Calculated properties

π-phase Al9FeMg3Si5 / DFT (PBE) / magnetization M 0.00 μB per atom
PtK2H4 (No. 123) / r2SCAN meta-GGA / magnetization M 0.00 μB per atom
CsCl-type IrY / DFT (PBE) / magnetization M 0.00 μB per atom
Pt3NaB (No. 191) / r2SCAN meta-GGA / magnetization M 0.00 μB per atom
LiRhSe2 (R-3m) / r2SCAN meta-GGA / magnetization M 0.00 μB per atom
Mg2B6O11 (No. 5) / r²SCAN0 / magnetization M 0.00 μB per atom
In2Sb(PO4)3 (P63) / r2SCAN meta-GGA / magnetization M 0.00 μB per atom
Zn13Ag5Mo2 (No. 166) / r2SCAN meta-GGA / magnetization M 0.00 μB per atom
rubidium chlorate (No. 160) / HSE06 hybrid DFT / magnetization M 0.00 μB per atom
HfGeSb2Te6 (No. 8) / r²SCAN+rVV10 / magnetization M 0.00 μB per atom
Nb2NdCsO7 (No. 123) / r2SCAN meta-GGA (remark: 4f moments left out) / magnetization M 0.00 μB per atom
Nd2La3Sb3 (No. 193) / DFT (PBE) (remark: 4f moments left out) / magnetization M 0.00 μB per atom
CsVO3H2 (No. 63) / r²SCAN+U+rVV10 / magnetization M 0.00 μB per atom
U2CsSe6 (No. 71) / r²SCAN+rVV10 (remark: the magnetic order is undecided) / magnetization M 0.46 μB per atom
PtHgS2 (No. 12) / r²SCAN+rVV10 / magnetization M 0.00 μB per atom
Zr4SmSr3F25 (No. 8) / PBE0 (remark: 4f moments left out) / magnetization M 0.00 μB per atom